Task: estimate the r²SCAN+U result for Co2Ga4O9 [#12].
Answer: unit cell volume 599.4 Å³, number of formula units Z 4 and volume per atom 9.990 Å³